Simulation summary

We ran r²SCAN on Cu₅Te₄ (P3̄m1, no. 164) and found that its density is 6.85 g/cm³, its energy above competing phases is 31 meV/atom, its cohesive energy is 3.23 eV/atom and its states at Fermi level is 0.35 per eV per atom.
When Cu2AlCrO4 (P-3m1) (at 300 K) is calculated with r2SCAN+U, the cubic forces at classical thermal displacements percent of harmonic is 14, the four phonon percent of heat carrying phonons scattering is 9 and the tunnelling percent of conductivity is 1.
When InSnSe (P3̄m1, no. 164) is calculated with r2SCAN+rVV10, the states at Fermi level with spin-orbit coupling is 0.06 per eV per atom.
We ran r2SCAN+rVV10 on K₄Na₂BiP (P6̄m2, no. 187) and found that its hole mass (in the ab plane) is 1.3 m_e.
When AgZnNi₂F₈ (C2/m, no. 12) is calculated with r2SCAN+U, the mean on site force constant (Ag) is 225 N/m, the mean on site force constant (Zn) is 172 N/m, the mean on site force constant (Ni) is 216 N/m and the mean on site force constant (F) is 111 N/m.
We ran r²SCAN on Pd₈B₂Sb (C2/m, no. 12) and found that its mean interband ε2 from 800 to 2500 nm is 44.
When Li2CrVO4 (I-4m2) is calculated with r2SCAN+U (remark: the magnetic order is undecided), the net magnetic moment is 0.00 μB/atom.
We ran r2SCAN+rVV10 on AgTeO₂F (P2₁/m, no. 11) and found that its electron density of states mass is 0.66 m_e, its effective density of conduction states at 300 K is 1.3e+19 per cm³, its distance to the next conduction band is 2.14 eV, its hole mass is 4.9 m_e, its hole density of states mass is 7.3 m_e and its effective density of valence states at 300 K is 5e+20 per cm³.
We ran r²SCAN on Sc4FeGa12 (Im-3m) and found that its states at the Fermi level per eV per atom of its element (Sc 3d) is 0.38, its states at the Fermi level per eV per atom of its element (Fe 3d) is 1.06, its states at the Fermi level per eV per atom of its element (Ga 4s) is 0.055 and its states at the Fermi level per eV per atom of its element (Ga 4p) is 0.16.
We ran r²SCAN on the (43̄1̄1) facet of Ba₃In(BO₃)₃ (R3̄, no. 148) (remark: may be polar) and found that its surface energy is 0.99 J/m2.
When MgCdZn2S4 (I-42m) is calculated with a model fitted to full electron-phonon transport (PBEsol, on bands fitted to HSE06's), the peak power factor with electrons is 3.7 μW/(cm K²).
When Ga₄Al₂BP₇ (R3m, no. 160) is calculated with r²SCAN, the hole mass (harmonic mean over directions) is 0.279 m_e.
We ran r²SCAN on MgGa₈Al₂ (P1̄, no. 2) and found that its colour CIELAB (L*) is 96, its colour CIELAB (a*) is 0.00, its colour CIELAB (b*) is -1 and its colour CIELAB (C*) is 1.
We ran r2SCAN+rVV10 on CuIn₂Se₃S (P1, no. 1) and found that its states at the Fermi level per eV per atom of its element (Cu 3d) is 1.31, its states at the Fermi level per eV per atom of its element (In 5s) is 0.014, its states at the Fermi level per eV per atom of its element (In 5p) is 0.063, its states at the Fermi level per eV per atom of its element (Se 4p) is 0.96 and its states at the Fermi level per eV per atom of its element (S 3p) is 0.59.
When VZnSn₄ (P4/mcc, no. 124) is calculated with r²SCAN, the states at the Fermi level per eV per atom of its element (V 3d) is 0.92, the states at the Fermi level per eV per atom of its element (Zn 3d) is 0.013, the states at the Fermi level per eV per atom of its element (Sn 5s) is 0.079 and the states at the Fermi level per eV per atom of its element (Sn 5p) is 0.32.
When CuZnGaSe₃ (Cm, no. 8) is calculated with r²SCAN, the formation energy is -0.65 eV/atom.